First-principles data

BaHg (space group Pm-3m) by linear response in r2SCAN -> λep (r2SCAN) 0.48